| compound | space group | system | method | remark | result |
|---|---|---|---|---|---|
| AuScTe2 | P-421m | - | r²SCAN+rVV10 | - | energy above hull 61 meV/atom; cohesive energy 4.12 eV/atom; density 8.05 g/cm³; formation energy with spin-orbit coupling -0.851 eV/atom |
| Cu2ZnSiSe2S2 | C2 | Nb on Cu's site | the study of a defect (r²SCAN, along one configuration coordinate) | - | width of the defect's emission band at half its height, at 300 K 0.29 eV; defect's Huang-Rhys factor 9.6 |
| BrCoSe | C2/m | two-dimensional crystal, thickness 1 layer | r²SCAN+rVV10 | - | cleavage energy 0.28 J/m² |
| GaO₂Y | P2₁/m | - | r2SCAN meta-GGA | - | volume 15.6 Å³ per atom |
| In2BiP | I-42d | - | r2SCAN meta-GGA | only rough, in a semimetal | ratio of the second-greatest to the greatest of the three principal plasma energies 0.58 |
| Hf₃S₈Zr | R-3m | two-dimensional crystal, 2-layer-thick film | PET-OMAD-S+D3(BJ) (machine-learned potential) | - | cleavage energy 0.62 J/m² |
| Bi₃C₂Sc₇ | Cmmm | - | r2SCAN meta-GGA | - | nearest neighbours (Sc–C) 2.25 Å; nearest neighbours (Sc–Bi) 3.15 Å |
| Au₂SnTe₃ | C2/m | - | r²SCAN+rVV10 | - | electrons per atom (filled shells, Au 5d) 9.7; band centre from the Fermi level (filled shells, Au 5d) -4.48 eV; electrons per atom (filled shells, Sn 5s) 1.6; band centre from the Fermi level (filled shells, Sn 5s) -7.28 eV; electrons per atom (filled shells, Sn 5p) 2.2; electrons per atom (filled shells, Te 5s) 1.9 |